According to DFT-PBEsol, HfSi2GeO8 (No. 35) (external pressure of 3 GPa) has a volume of 9.3 Å^3/atom.
At the HSE06 + spin-orbit coupling level, BaCuScTeSe2 (No. 63) shows an intrinsic conductivity normalised by the relaxation time τ at 600 K of 0.00047 ×10¹⁸ per Ω m s and an intrinsic conductivity normalised by the relaxation time τ at 900 K of 0.017 ×10¹⁸ per Ω m s.
At the DFT (r2SCAN) level, a defect pair of Zr-site Sc and Zr-site Ge in baddeleyite (zirconium(IV) oxide) shows an acceptor ionization energy (0/-) of 0.33 eV and a (-/3-) defect level above the top of the valence band of 3.18 eV.
According to rMS-RPBEl, lead metatantalate (No. 162) has a hole eff. mass (directional harmonic avg.) of 0.638 mₑ.
At the r²SCAN with HSE06 band edges level, O vacancy in wolframite-type MgMoO4 (P2/c) (site 4g at 0.28 0.39 0.06) (remark: further charges may be stable) shows a number of unpaired electrons in the +2 charge state of 0.00, a number of unpaired electrons in the +1 charge state of 1 and a number of unpaired electrons in the 0 charge state of 0.00.
At the r²SCAN+rVV10 level, AsSeI (P21/c) shows a heat of formation of -0.18 eV atom⁻¹.
At the DFT (r2SCAN) level, Mg3RhIn3 (No. 194) shows a stiffness matrix element C11 of 74.5 GPa, a stiffness matrix element C12 of 30.1 GPa, a stiffness matrix element C13 of 44.3 GPa, a stiffness matrix element C33 of 113 GPa and a stiffness matrix element C44 of 27.4 GPa.
According to DFT (r2SCAN), Cu8Bi (No. 12) has a magnetic moment of 0.00 Bohr magnetons per atom.
According to DFT (r2SCAN), LiPd2Pt (No. 65) has a W_adh with a sapphire (0001) substrate from r²SCAN of 1.27 J/m2 and a W_adh/(2γ_film) on a sapphire(0001) substrate calculated with r²SCAN of 0.41.
According to r²SCAN+rVV10, Zr3Co3CuSnBi2 (Imm2) has a shear modulus of 64 GPa and a modulus of elasticity of 167 GPa.
According to r²SCAN+rVV10, Pnna bismuth tantalate (010) deposited on I-42m Zr3GeO8(101) has a work of separation (WoS) of 1.29 J/m2, a shortest nearest-neighbor distance across the interface of 2.05 Å and an interfacial dipole energy of -0.69 eV.
According to DFT (r2SCAN), the ordered In0.5Al1.5O3(112) surface (No. 33) has a specific surface energy of 1.54 J/m2.
According to r²SCAN with HSE06 band edges, Si-site In in iron disilicide (No. 64) (Wyckoff position 16g (0.13, 0.23, 0.45), chemical potential limit giving the lowest defect formation energy) has an E_form at the VBM (q = +2) of 3.23 eV, an E_form at the VBM (q = +1) of 2.78 eV, an E_form at the VBM (q = 0) of 2.61 eV and an E_form at the VBM (q = -1) of 2.97 eV.
According to DFT (r2SCAN), PtSe (P42/m) has a convex hull distance ΔE_hull of 17 meV per atom, an energy of cohesion of 4.48 eV atom⁻¹, a volumetric mass density of 11.46 g cm⁻³ and an E_form (SOC) of -0.341 eV atom⁻¹.
According to DFT (r2SCAN), Chevrel-phase PuMo6Se8 (No. 148) has a Fermi-level density of states of 0.49 per eV per atom.
According to r²SCAN+rVV10 with HSE06 band edges, yttrium orthovanadate (110) with a Cu3Au(111) overlayer has an n-type SBH of 0.36 eV.